First-principles data

With PET-OMAD-S (machine-learned potential), we obtain for TiAgAl<sub>2</sub> (P4/mmm, No. 123) a bulk modulus of 108 GPa. Calculations on LiPt<sub>6</sub>Sb (Fm-3m, No. 225) with r2SCAN yield a share of sunlight that a flat surface absorbs of 39 %, a plasmonic quality −ε1/ε2 at 633 nm of 0.00, a reflectance at 633 nm of 59 %, a transmittance of daylight through a film 10 nm thick of 15 %, a contrast of the reflectance between polarisations at 633 nm of 0 points and a mean ε2 of the transitions between bands from 800 to 2500 nm of 34.0.